magnesium cadmium selenide (Mg2CdSe3) (Cc), n-type carriers
functional: r2SCAN + SOC
max. power factor/τ (T = 300 K): 1.8 ×10¹⁰ W/(m K² s)
max. power factor/τ (T = 600 K): 4.9 ×10¹⁰ W/(m K² s)
max. power factor/τ (T = 900 K): 8.8 ×10¹⁰ W/(m K² s)